Formula & Symmetry & Functional & Remark & Total spin moment [μB/formula unit] \\
\hline
rock-salt PbS & - & HSE06 & - & 0.00 \\
Co$_2$PdPt$_2$Mn & P4mm & PBEsol & another spin order may be lower & 6.36 \\
Ir$_{11}$La$_4$ & P-3m1 & revTPSS & - & 0.00 \\
NdCuSb2 & P4/nmm & r²SCAN & 4f moments left out & 0.00 \\
ZrVS$_2$Se$_2$ & P-3m1 & PBE+D3(BJ) & another spin order may be lower & 1.10 \\
NbAgRbBr$_6$ & P-31c & r2SCAN+rVV10 & - & 1.00 \\
Zn$_4$MgY & P6/mmm & r²SCAN & - & 0.00 \\
UPb2 & Cmmm & LDA & another spin order may be lower & 2.54 \\
CuCoY$_2$ & P2$_1$/m & r²SCAN & - & 0.00 \\
NbOI$_3$ & C2 & r2SCAN+rVV10 & - & 0.00 \\
Ba$_9$V$_2$O$_{24}$P$_4$ & P-3m1 & r²SCAN & - & 0.00 \\
Hf2Ir2Co2GaAl & P-4m2 & TM & other calculations of this phase find no net moment & 2.0 \\
CoNiKCl$_6$ & P312 & r2SCAN+U+rVV10 & - & 2.00 \\
NiKCsF$_4$ & P4/mmm & r²SCAN & - & 0.00 \\
EuFe2As2 & I4/mmm & r²SCAN & - & 0.00 \\
γ-In$_2$Se$_3$ & - & r²SCAN & - & 0.00 \\
CoNiP$_2$O$_7$ & C2 & r2SCAN+U & - & 0.00 \\
Sn$_2$CaSe$_3$ & P-3m1 & r2SCAN+rVV10 & - & 0.00 \\
TiZrS$_6$ & Pm & HSE06+D3 & - & 0.00 \\
ZrSc$_2$MnS$_6$ & R3 & r²SCAN & - & 0.00 \\
Ta$_3$Ba$_2$RbO$_{10}$ & P4/mmm & r2SCAN+rVV10 & - & 0.00 \\
Cs2AgCrCl6 & R-3m & PBE & - & 3.0 \\
Ga$_2$Cr & P6/mmm & PBEsol+SOC & other calculations of this phase find no net moment & 2.8 \\
Cr$_2$KCs$_2$Cl$_7$ & I4/mmm & r2SCAN+U+rVV10 & - & 8.00 \\
MnCr2SnO6 & R3 & PBEsol & - & 1.0 \\
GaThSe3 & R-3 & r2SCAN+D4 & - & 0.00 \\
TmSeO$_3$Cl & Pnma & r²SCAN & other calculations of this phase find no net moment & 2.00 \\
VMgO$_3$ & Cmcm & PBEsol & other calculations of this phase find no net moment & 1.0 \\
Co$_4$NbTi$_5$ & P4/mmm & r²SCAN & - & 3.61 \\
ZrTaVCo3Sn2Bi & Cm & r²SCAN & - & 0.00 \\
CoFePt2Ni4 & Pmmm & LDA & another spin order may be lower & 7.54 \\
Ru$_{24}$W$_8$Sc$_{15}$N$_{12}$ & P-3 & r²SCAN & the magnetic order is undecided & 0.00 \\